r²SCAN gives C49 hafnium disilicide (+0.5% equibiaxial strain in (010)) a lowest optical phonon at the zone centre (negative if imaginary) of 109.5 cm⁻¹.

r2SCAN+rVV10 shifted to the HSE06 gap predicts that triclinic Zn2(BO3)(OH)·H2O (No. 1) has an onset of direct absorption at 1 per μm of 5.60 eV, a theoretical onset above band gap of 0.41 eV, an onset of direct absorption at 10 per μm of 6.76 eV, a direct absorption at 589 nm of 0.00 per μm and an efficiency of an ideal solar cell 0.5 μm thick by direct absorption of 0.0 %.

r²SCAN predicts that orthorhombic YAg6In6 (No. 71) has an interband ε2 (3 eV) of 12 and an interband ε2 (5 eV) of 3.6.

r²SCAN predicts that tetragonal Ag2MgSnS4 (No. 82) has a band gap's slope at 300 K (by thermal expansion) of -0.04 meV/K, a band gap's zero point shift (by thermal expansion) of -11 meV and a band gap's shift at 300 K (by thermal expansion) of -16 meV.

HSE06 predicts that a S(O) center in cubic lanthana (No. 206) (remark: further charges may be stable) has a transition level above valence band (+4/+2) of 1.31 eV, a transition level below conduction band (+4/+2) of 3.64 eV, a transition level above valence band (+2/0) of 1.80 eV, a transition level below conduction band (+2/0) of 3.14 eV, a transition level above valence band (0/-1) of 4.56 eV and a transition level below conduction band (0/-1) of 0.39 eV.

HSE06 predicts that interstitial Cu in alpha-MoO3 (Pnma) (remark: further charges may be stable) has a zero phonon line (hole capture at charge +1) of 2.23 eV, a relaxation energy (hole capture at charge +1) of 1.08 eV, a mean phonon energy (hole capture at charge +1) of 67 meV, a classical barrier to nonradiative capture (hole capture at charge +1) of 0.30 eV, an emission peak if radiative (hole capture at charge +1) of 1.15 eV and an emission width at 300 K (hole capture at charge +1) of 0.68 eV.

r²SCAN gives tetragonal BaIrNiAs2(100) surface (No. 119) (8.0 Å thin film) a mean distance to the nearest neighbour of 2.533 Å, a distance between the film's outermost nuclei of 7.235 Å and a shortest distance between two atoms of 2.294 Å.

r2SCAN+U predicts that β-Na2CuP2O7 has a mean spins with what they induce (Cu) of 1 μB.

PBEsol predicts that rhombohedral BaCrFeP2O8 (No. 146) has a formation energy of -2.2 eV/atom.

r2SCAN+rVV10 predicts that hexagonal RbRaBi (No. 194) has an energy above hull of 0.0 meV/atom, a cohesive energy of 2.54 eV/atom, a density of 6.54 g/cm³ and a formation energy with spin-orbit coupling of -0.844 eV/atom.

r²SCAN gives triclinic hafnium pyrophosphate (HfP2O7) (No. 2) a formation energy of -2.9 eV/atom.

r²SCAN predicts that SrHgO2 (R-3m) (at 300 K) has a frequency below which heat is carried (50%) of 38 cm-1 and a frequency below which heat is carried (90%) of 115 cm-1.

HSE06 gives monoclinic Sr4As2ClBr (No. 10) a theoretical band gap of 2.1 eV.

r2SCAN+rVV10 with HSE06 band edges predicts that a Mg(Ga) center in monoclinic Ag2Ga2TeSe3 (No. 5) (in the growth environment that most promotes this defect) has a formation energy with Fermi level in mid gap of 0.66 eV.

r²SCAN predicts that monoclinic tristrontium tungstate (Sr3WO6) (No. 9) has a mean electronic permittivity of 3.95.

r²SCAN predicts that tetragonal Re8Al7Si9 (No. 99) has a formation energy of -0.5 eV/atom.